According to r²SCAN, LiBeSb (F-43m) has a total magnetic moment per formula unit of 0.00 μB.
According to r²SCAN, Co2IrH5 (P1) has a total magnetic moment per formula unit of 0.00 μB.
According to r²SCAN+rVV10, kalicinite (KHCO₃) has a total magnetic moment per formula unit of 0.00 μB.
According to r²SCAN, LiAlO2 (Pmmn) has a total magnetic moment per formula unit of 0.00 μB.
At the r²SCAN level, CrHfN₄Zr₂ (C2/m) (remark: another spin order may be lower) shows a total magnetic moment per formula unit of 2.30 μB.
At the vdW-DF level, IrCo2Ga (F-43m) shows a total magnetic moment per formula unit of 3.37 μB.
At the r²SCAN level, MnPd10 (C2/m) shows a total magnetic moment per formula unit of 7.55 μB.
At the r²SCAN+U level, HfO₉Sr₃V₂ (C2) shows a total magnetic moment per formula unit of 0.00 μB.
At the r²SCAN+U level, PbBiMnO4 (P-421c) shows a total magnetic moment per formula unit of 0.00 μB.
According to r²SCAN0, BeF₂ (Ia-3d) has a total magnetic moment per formula unit of 0.00 μB.
According to r²SCAN+rVV10, CdSb₄Zn (P2₁/c) has a total magnetic moment per formula unit of 0.00 μB.
According to r²SCAN, Ca₂Ge₄Zr₃ (Pnma) has a total magnetic moment per formula unit of 0.00 μB.